Simulation summary

r2SCAN with spin–orbit coupling run on delafossite YCuO2 (space group R-3m), holes finished: highest power factor over relaxation time (300 K) = 41 ×10¹⁰ W/(m K² s), highest power factor over relaxation time (600 K) = 58 ×10¹⁰ W/(m K² s), highest power factor over relaxation time (900 K) = 63 ×10¹⁰ W/(m K² s)